Simulation summary

We ran r2SCAN+rVV10 on LaPd3Se4 [Pm-3n, #223] and found that its unit-cell volume (16 atoms) is 349.9 Å³.

We ran DFT-PBEsol on MnPb2 [I4/mcm] (remark: not the ground state) and found that its unit-cell volume (12 atoms) is 268.7 Å³.